Calculated properties

[r2SCAN+rVV10] Hf0.53Al0.39Nb0.08Ox glass (remark: a learned potential made the glass): harmonic heat capacity (500 K) = 0.434 J/(g K), harmonic heat capacity (600 K) = 0.452 J/(g K)